Q: What does r²SCAN+rVV10 with HSE06 band edges give for In replacing Cd (In$_{Cd}$) in CdAg$_2$SiSe$_4$ (I$\bar{4}$2m) (growth conditions giving the lowest defect formation energy) (remark: further charges may be stable)?
A: The defect formation enthalpy with the Fermi energy at midgap is 0.39 eV.